According to r2SCAN and HSE06, BaCu2(AsO4)2 [P21/c] has a clamped-ion dielectric permittivity ε(∞) of 3.22, a vibrational part of the static dielectric constant of 7.32, a real part of the refractive index of 1.80, an optical anisotropy Δn of 0.028, a R (below Eg) of 0.081 and an electronic polarizability of 18.5 Å³ per formula unit.

At the r2SCAN+rVV10 level, PaBr2Cl [Imm2] shows an electron effective mass m* of 2.20 m0.

At the DD-RSH-CAM level, Be substituting for B (Be_B) in K7BaY2B15O30 [R32] (9d: 0.75, 0, 0) (remark: further charges may be stable) shows a trap level Et − Ev (-1/0) of 3.33 eV and a trap depth Ec − Et (-1/0) of 5.74 eV.

In experiments on FeSi2 (P4/mmm), the formation enthalpy is -77.8 kJ/mol (tetragonal). At the optB86b-vdW level, linzhiite (FeSi2) (remark: doubtful: it includes the strain energy of another functional's geometry) shows a ΔHf of -0.40 eV atom⁻¹.

According to HSE06, PdGe [P213] (pressure: 15 GPa) has a N(E) within ~0.2 eV of EF of 0.231 states/eV per atom.

According to r2SCAN+U, Tl2CuNiF6 [P4/mmm] has a valence-band hole effective mass within the ab plane of 1.1 m0 and a c-axis hole effective mass of 7.8 m0.

At the r2SCAN level, RhIrPt6 [C2/m] shows an electric field gradient Vzz at Rh of -0.62 ×10²¹ V/m².

At the r2SCAN level, BaSr2Ga2Si2 [Immm] shows an electron occupation of the 3p subshell per silicon atom of 3.6 and a centre of gravity of the occupied Si 3p states with respect to the Fermi energy of -1.89 eV.

At the r2SCAN+U level, alpha-NiMoO4 shows a vibrational free energy at 50 K of 73 meV/atom, a vibrational free energy at 100 K of 71 meV/atom, a vibrational free energy at 200 K of 63 meV/atom, a vibrational free energy at 298 K of 48 meV/atom, a vibrational free energy at 600 K of -35 meV/atom and a vibrational free energy at 1000 K of -198 meV/atom.

At the r2SCAN level, CaPtSb [Pnma] shows a DOS at EF with SOC of 0.42 per eV per atom.

At the HSE06 level, Ba3Bi2S7 [C2/m] shows a calculated energy band gap of 2.43 eV.

According to r2SCAN, SiC [P-4m2] ((001)-plane biaxial strain: -0.5%) has an out-of-plane strain normal to (001) of 0.292 %.